First-principles data

SrCu₂O₂ in I4₁/amd, silver-on-copper substitution (Ag_Cu), 1 in 12 | r2SCAN | calculated largest gap near EF: 2.068 eV | calculated electronic gap between occupied and empty levels: 2.068 eV [measured: undoped SrCu2O2 (tetragonal, I41/amd): optical gap 3.3 eV (direct, approximate)]
Sr₃Al₂Si₂ in Immm, negative charge carriers (e⁻) | HSE06+SOC | S at carrier concentration 1e+18 cm⁻³ and T = 300 K: -2 μV K⁻¹ | S at carrier concentration 1e+20 cm⁻³ and T = 300 K: -1 μV K⁻¹ | S at carrier concentration 1e+21 cm⁻³ and T = 300 K: -1 μV K⁻¹
LiTlS in P3m1, +3.38% shear strain between [0001] and [1-100] | r2SCAN | minimum optical phonon frequency ω_min at the Γ point (imaginary modes negative): 99.57 cm^-1 | mean high-frequency relative permittivity: 5.908 | long-wavelength refractive index n∞ averaged over polarisation directions: 2.431
MgFe2O5 in Cmcm | r2SCAN+U | C44: 78.2 GPa | C55: 74.7 GPa | C66: 42.2 GPa
Ti₁₀Hg₇N₆ in P6₃/mmc | r2SCAN | magnetic moment: 0.00 μ_B/atom
Pd₂Ni in I4/mmm | optB88-vdW | magnetic moment: 0.51 μ_B/atom
Ag2Al2Te3Se in C2 | r2SCAN+rVV10 | ρ: 5.30 g/cm^3 | decomposition energy (negative if stable): 15 meV per atom | cohesive energy per atom: 3.47 eV atom⁻¹
LuNiO₃(111) in P2₁/c, 3 O termination above O | r2SCAN | isotropic part of the surface stress tensor (positive for tension): 1.9 N/m
KMnP in P4/nmm | r2SCAN | highest phonon frequency ω_max: 321 cm^-1 | highest LO phonon frequency at Γ: 321 cm^-1 | mean phonon frequency: 177 cm^-1 | Debye temperature from the first moment of the phonon density of states: 340 K | largest gap in the phonon spectrum: 54 cm^-1 | energy of zero-point lattice vibrations: 33.0 meV per atom
A15 V₃Ge(100) in Pm-3n | r2SCAN | vacuum work function: 3.83 eV
monoclinic ScOF in P2₁/c, wavelength: 193, thickness: 2000, diameter: 50, bias: 3, gap: HSE06, bands: semilocal, shift: -0.4 | HSE06, with a shift set by hand (remark: with an input set by hand) | calculated photodiode band gap: 6.00 eV
SrLaMnO₄ in I4mm | r2SCAN+U | C11: 242 GPa | C12: 64.2 GPa | C13: 126 GPa | C33: 215 GPa | C44: 81.8 GPa | C66: 75.0 GPa
La₂PdCuGe₂ in P-6m2 | r2SCAN | plasma frequency: 2.93 eV | Fermi velocity vF (rms): 4.54 ×10⁵ m/s | product of electrical resistivity ρ and carrier mean free path λ: 27.9 ×10⁻¹⁶ Ω m² | minimum plasma frequency: 0.82 eV | highest plasma frequency ωp in any direction: 3.54 eV | ρ0λ along the best axis: 19.2 ×10⁻¹⁶ Ω m²
Mn5Co in Cmmm, (100) surface, 5.2 Å film | PBEsol (remark: doubtful) | magnetic moment: 0.49 μ_B/atom
CeCuGa₃ in I4mm | r2SCAN | shortest Cu–Ga distance: 2.38 angstrom | shortest Ce–Ga distance: 3.15 angstrom
double perovskite Ba₂NiWO₆ | PBE (remark: in its own antiferromagnetic order) | magnetic moment: 0.00 μ_B/atom
Mo₂MnFe₃ in P6₃/mmc | r2SCAN | Mo 4d projected DOS at the Fermi level (states/eV per Mo atom): 0.88 | Mn 3d projected DOS at the Fermi level (states/eV per Mn atom): 0.57 | Fe 3d projected DOS at the Fermi level (states/eV per Fe atom): 0.66
B2CS in I-42d | r2SCAN | orientationally averaged effective hole mass (harmonic average): 0.327 m_e
MgH₂OCl₂ in Pnma, selenium-on-chlorine substitution (Se_Cl) (4-fold site), 12.5% Se | v2-sregTM (remark: doubtful: the moment doesn't fit the electron count, so bands are partly filled on this k-mesh) | calculated largest gap near EF: 2.758 eV | calculated electronic gap between occupied and empty levels: 0.000 eV
Nb5Co in Cmmm | r2SCAN | μ_Co: 1.54 Bohr magnetons
Cu2PtO5 in C2/c | r2SCAN+U | magnetic moment: 0.00 μ_B/atom
Sr₂Co₂GaC in Immm | r2SCAN | plasma frequency: 2.35 eV | Fermi velocity vF (rms): 3.30 ×10⁵ m/s | product of electrical resistivity ρ and carrier mean free path λ: 34.4 ×10⁻¹⁶ Ω m² | minimum plasma frequency: 0.69 eV | highest plasma frequency ωp in any direction: 3.12 eV | ρ0λ along the best axis: 21.8 ×10⁻¹⁶ Ω m²
Rh7Pt3 in C2/m | r2SCAN | mean net atomic charge of Rh from Bader analysis: 0.12 e | mean net atomic charge of Pt from Bader analysis: -0.27 e
CrGaV2O8 in C2/m | SevenNet-0 (machine-learned potential) | average volume per atom: 12.2 A^3/atom
Li₆TePo₂ in Immm | TASK (remark: doubtful) | me*: 0.35 m_e
ZnGaGeCON in P3m1 | HSE06 | calculated E_gap: 2.11 eV
KMo₅O₁₃ in P2₁ | r2SCAN+U | C11: 193 GPa | C12: 67.8 GPa | C13: 117 GPa | C22: 183 GPa | C23: 61.0 GPa | C33: 217 GPa
TcSbO₂F₈ in P2₁/c | r2SCAN+SOC | valence-band spin splitting Δv: 0.00 meV | spin-splitting coefficient αVB: 0.00 eV Å | energy separation of the spin-split conduction bands: 0.00 meV | spin-splitting strength α in the conduction band: 0.00 eV Å
CaNi2GeP in I4mm | r2SCAN | color coordinate L*: 67 | CIELAB a*: 2 | CIELAB b*: -5 | C* (CIELAB color): 5
HgSb₂S₄ in C2/m | r2SCAN+D3(BJ) | lattice constant a: 14.54 angstrom | cell length b: 3.936 angstrom | unit-cell parameter c: 13.71 angstrom | ρ: 5.442 g/cm^3 | avg. NN distance rNN: 2.423 angstrom | conventional unit-cell parameter β: 117.1 °
Cr₃CN in Cmcm | r2SCAN | density of electronic states g(E) within roughly 0.4 eV on either side of the Fermi level: 0.835 states/eV per atom
ZnSnSbP in Cc | r2SCAN | ρ: 5.24 g/cm^3 | decomposition energy (negative if stable): 27 meV per atom | cohesive energy per atom: 2.83 eV atom⁻¹